Computed values

MACE-MPA-0 (machine-learned potential) gives SbSeO (I4/mmm) (using the BiSeO cell parameters) a lowest ω_opt(Γ) (< 0 if imaginary) of -122.5 cm⁻¹. DFT-HSE06 gives MoS3 (P6_3) a lowest ω_opt(Γ) (< 0 if imaginary) of 53.44 cm⁻¹. DFT-r2SCAN predicts that CdZn2STe2 (I-4m2) (+3% uniaxial deformation along [001]) has a lowest ω_opt(Γ) (< 0 if imaginary) of 39.52 cm⁻¹. PET-OMat-S (machine-learned potential) gives Hf3NbC2N2 (R3m) a lowest ω_opt(Γ) (< 0 if imaginary) of 85.04 cm⁻¹.